DFT results

Task: estimate the r²SCAN result for ScPtGa (Pnma, no. 62).
Answer: conventional cell volume (12 atoms) 207.1 Å³

Task: estimate the HSE12s result for CaRu2P2 (Fmmm).
Answer: conventional cell volume 314.9 Å³ and number of formula units Z 4

Q: What does LDA give for TiGe (R-3m, no. 166)?
A: The conventional cell volume (hexagonal axes, Z = 3) is 92.06 Å³.

Q: What does LAK give for C15 KBi2?
A: The conventional cell volume (Z = 8) is 933.3 Å³.

Task: estimate the r²SCAN result for Sc3IrGe3 (Cmcm, no. 63).
Answer: conventional cell volume (28 atoms) 504.8 Å³

Task: estimate the HSE result for Ta2Ru (P-3m1, no. 164).
Answer: conventional cell volume 97.44 Å³ and number of formula units Z 2

Task: estimate the GGA-PBEsol result for NiPd2Fe (P4/mmm, no. 123).
Answer: conventional cell volume 51.78 Å³, number of formula units Z 1 and volume per atom 12.95 Å³

Q: What does WC give for Zr2AuCd (P4mm)?
A: The conventional cell volume (4 atoms) is 80.65 Å³.

Task: estimate the r²SCAN result for LaTe3 (Cmcm, no. 63).
Answer: conventional cell volume 533.8 Å³ and number of atoms in the cell 16

Task: estimate the LDA result for Cd2SiS4 (I-42m, no. 121).
Answer: conventional cell volume (Z = 2) 322.0 Å³

Q: What does r²SCAN+rVV10 give for In2Te2S (Imm2, no. 44)?
A: The conventional cell volume (Z = 2) is 327.0 Å³.

Task: estimate the HSE result for Al5AgSeS7 (R3m, no. 160).
Answer: conventional cell volume (hexagonal axes, Z = 3) 790.5 Å³

Q: What does PBEsol+D3(BJ) give for Na3TeF (Pm-3m, no. 221)?
A: The conventional cell volume is 95.23 Å³, the number of atoms in the cell is 5 and the volume per atom is 19.05 Å³.

Task: estimate the r²SCAN+U result for YNi2Ge2 (I4/mmm, no. 139).
Answer: conventional cell volume (Z = 2) 158.9 Å³

Q: What does GGA-PBEsol give for SrZnAsH (P3m1, no. 156)?
A: The conventional cell volume (4 atoms) is 71.49 Å³.

Q: What does r²SCAN give for W2CoIr3 (R-3m, no. 166) (remark: not the ground state; doubtful)?
A: The conventional cell volume (hexagonal axes, Z = 3) is 261.5 Å³.

Task: estimate the r²SCAN+D4 result for wurtzite InN (P63mc, no. 186).
Answer: conventional cell volume (4 atoms) 61.85 Å³

Task: estimate the GGA-PBEsol result for C15 NpOs2.
Answer: conventional cell volume 412.0 Å³ and number of formula units Z 8

Q: What does PET-OMAD-S (machine-learned potential) give for cubic AlN (F-43m, no. 216)?
A: The conventional cell volume is 83.97 Å³ and the number of formula units Z is 4.

Task: estimate the r²SCAN+U result for MnVO4 (Cmcm, no. 63).
Answer: conventional cell volume 282.5 Å³, number of formula units Z 4 and volume per atom 11.77 Å³

Task: estimate the MACE-MPA-0 (machine-learned potential) result for La4Sb3Bi (I4/mmm, no. 139).
Answer: conventional cell volume (Z = 2) 572.4 Å³

Task: estimate the GGA-PBEsol result for Cu4CdHgSi2O8 (Pm, no. 6).
Answer: conventional cell volume 189.6 Å³ and number of formula units Z 1

Q: What does MS-PBEl give for CdAlSbS (R3m, no. 160)?
A: The conventional cell volume (hexagonal axes) is 335.0 Å³ and the number of formula units Z is 3.

Q: What does LDA give for Sr2SnPbO6 (Pmm2, no. 25)?
A: The conventional cell volume is 143.0 Å³ and the number of atoms in the cell is 10.